Simulation summary

Compound, Symmetry, Case, Theory, Remark, Result
AuIrO4, "C2/m, No. 12", -, r2SCAN+rVV10, the magnetic order is undecided, maximum local magnetic moment 0.26 μB; saturation magnetisation μ_0M_s 0.05 T; absolute value of the spin polarization at EF 16 %; E(lowest non-FM order) − E(FM) 2 meV per magnetic atom
CrFe2Pd6, Fmmm, -, r2SCAN meta-GGA, -, "intraband plasma frequency 5.02 eV; vF,rms 4.67 ×10⁵ m/s; product of electrical resistivity ρ and carrier mean free path λ 11.9 ×10⁻¹⁶ Ω m²; minimum plasma energy ħω_p 4.96 eV; maximum plasma energy ħω_p 5.06 eV; ρ0λ along the best axis 11.1 ×10⁻¹⁶ Ω m²"
NTiZr2, "P63/mmc, No. 194", "(11-20) face, 7.9 Å film", HSE06 hybrid DFT, -, work function 3.05 eV
Cl4OOsTl, "C2/m, No. 12", -, r2SCAN+rVV10, -, EFG tensor eigenvalue Vzz for Tl 4.39 ×10²¹ V/m²; EFG tensor eigenvalue Vzz for O 4.90 ×10²¹ V/m²; EFG asymmetry parameter η at the O site 0.05; O quadrupolar coupling magnitude 3.03 MHz; frequency of the uppermost O NQR line 0.909 MHz
Li4US5, I4/m, -, r2SCAN shifted to the HSE06 gap with spin–orbit coupling, -, "calculated blueshift of the absorption onset from the bandgap 0.02 eV; E_onset (direct absorption, α = 10/μm) 1.91 eV; direct contribution to the absorption coefficient at 589 nm 21 per μm; ideal solar cell efficiency η (thickness L = 0.5 μm, direct absorption) 25.4 %"
Al3MnY2, "P63/mmc, No. 194", -, r2SCAN meta-GGA, -, magnetic moment on the yttrium atom -0.04 μB; magnetic moment on the manganese atom 3.79 μB; magnetic moment on the aluminum atom -0.05 μB
Co2NiPdSi4, "P1, No. 1", 1 + 1 superlattice, GGA-PBEsol, -, V/N 11.5 Å3/atom
AuI4In, "I-4, No. 82", -, MACE-MPA-0 (machine-learned potential), -, lowest zone-center optical phonon frequency (negative if imaginary) 11.60 1/cm
GeInO6Ta, "P-31c, No. 163", negative charge carriers (e⁻), HSE06 with spin–orbit coupling, -, peak relaxation-time-normalized power factor at 300 K 9.0 ×10¹⁰ W/(m K² s); peak relaxation-time-normalized power factor at 600 K 27 ×10¹⁰ W/(m K² s); peak relaxation-time-normalized power factor at 900 K 41 ×10¹⁰ W/(m K² s)
Na2USe3, C2/m, -, r2SCAN+rVV10, -, net magnetic moment μ 0.00 μB/atom
HfPt2Zn, "Pmmn, No. 59", -, r2SCAN meta-GGA, -, EFG asymmetry parameter η at the Hf site 0.32; EFG tensor eigenvalue Vzz for Zn 1.43 ×10²¹ V/m²; EFG asymmetry parameter η at the Zn site 0.77
Au2Ca8In, "C2/m, No. 12", -, r2SCAN meta-GGA, -, density of states at the Fermi level 0.58 per eV per atom